DFT results

Cd3Se2Te [P3m1] was studied in rSCAN, where its cell volume V equals 371.5 Å³, its number of formula units Z equals 2 and its volume per atom equals 30.96 Å³. Within PET-MAD-S 1.6 (machine-learned potential), Ti2Mo [P-3m1] is found to have a cell volume V of 49.17 Å³, a number of atoms in the cell of 3 and a volume per atom of 16.39 Å³. Within rev-vdW-DF2, LiTiRhPb [F-43m] is found to have a cell volume V of 257.4 Å³ and a number of formula units Z of 4. InAl4P3As2 [Imm2] was studied in PET-MAD-S 1.6 (machine-learned potential), where its cell volume V equals 448.7 Å³, its number of atoms in the cell equals 20 and its volume per atom equals 22.43 Å³.